First-principles data

Mn2AlB2 MAB phase (space group Cmmm); optPBE-vdW (remark: other calculations of this phase find no net moment); magnetic moment: 0.57 μB per formula unit